Calculated properties

SSe2Zr (P21/m) | DFT-HSE06 | calculated minimum direct band gap 1.39 eV | calculated E_gap with SO coupling 1.24 eV